## C2H7AgN6O in P21/c
r²SCAN+rVV10 results
average Bader charge of Ag: 0.58 e
average Bader charge of C: 0.97 e
average Bader charge of O: -1.24 e
average Bader charge of N: -0.59 e
average Bader charge of H: 0.32 e

## calcium tantalum oxynitride(010) in Pmc2_1, outermost layer 2 O, subsurface O, from the bulk band edges
DFT-HSE06 results
surface ionization energy: 5.62 eV